* potassium gold tin sulfide (K2Au2SnS4) (space group No. 2), H(i) defect, in the growth regime where the defect forms most readily: r²SCAN+rVV10 with HSE06 band edges (remark: further charges may be stable) defect formation energy at the valence band maximum (q = +1) 0.05 eV, defect formation energy at the valence band maximum (q = -1) 3.50 eV